{"formula": "MnSc3N4", "sg": "Cmmm", "xc": "r2SCAN", "energy above the convex hull [meV/atom]": 70, "cohesive energy per atom [eV atom⁻¹]": 6.02, "electronic density of states at the Fermi level N(E_F) [per eV per atom]": 0.08, "γ_bare [mJ/(mol K²)]": 1.52, "theoretical density [g/cm^3]": 4.68}
{"formula": "La2Cu4Ga3Al", "sg": "P-4m2", "xc": "r2SCAN", "energy above the convex hull [meV/atom]": 35, "cohesive energy per atom [eV atom⁻¹]": 4.02, "electronic density of states at the Fermi level N(E_F) [per eV per atom]": 0.58, "γ_bare [mJ/(mol K²)]": 13.6, "theoretical density [g/cm^3]": 6.94}
{"formula": "Co4AgNiAl2", "sg": "Cmmm", "xc": "PBEsol+DMFT", "coefficient of the T-linear term in the electronic heat capacity [mJ/(mol K²)]": 87.04}
{"formula": "NiPd2", "sg": "Immm", "case": "double counting: fixed, bands: pbesol, kelvin: 600", "xc": "PBEsol+DMFT at 600 K with a fixed double counting", "spectral weight on magnetic ions normalised to the total at the poorer edge of the DMFT energy gap, assigned 0 if there is no gap or a broad band sets it [%]": 0.00, "electronic heat capacity coefficient by DMFT [mJ/(mol K²)]": 33.3}
{"formula": "RuS2", "sg": "Pnnm", "xc": "r2SCAN", "C_v(50 K) [J/(mol K)]": 4.8, "C_v(100 K) [J/(mol K)]": 22.8, "C_v(200 K) [J/(mol K)]": 51.0, "C_v(298 K) [J/(mol K)]": 62.4, "C_v(600 K) [J/(mol K)]": 71.4, "C_v(1000 K) [J/(mol K)]": 73.5, "observed": "RuS2 (pyrite type, Pa-3): heat capacity = 62.2 J/(mol K) (298 K)"}
{"formula": "MgPbSSe", "sg": "R3m", "xc": "PET-OMAD-S (machine-learned potential)", "entropy S at T = 298.15 K [J/(mol K)]": 156.12}
{"formula": "GdZn3N16H32SeCl7", "sg": "Pm", "xc": "a learned potential, harmonic, on a structure that the potential relaxed and DFT didn't", "upper edge divided by lower edge of the lowest-frequency gap in the phonon spectrum computed with a machine-learning force field (1 without a gap)": 1.02, "zero-point energy from a machine-learned potential [meV/atom]": 216.9, "vibrational entropy at 298 K by a learned potential [J/(mol K)]": 840}
{"formula": "Mg3Au2Zn", "sg": "P4/mmm", "xc": "r2SCAN", "energy above the convex hull [meV/atom]": 36, "cohesive energy per atom [eV atom⁻¹]": 2.68, "electronic density of states at the Fermi level N(E_F) [per eV per atom]": 0.27, "γ_bare [mJ/(mol K²)]": 3.90, "theoretical density [g/cm^3]": 8.44, "energy of formation including the spin-orbit interaction [eV atom⁻¹]": -0.447}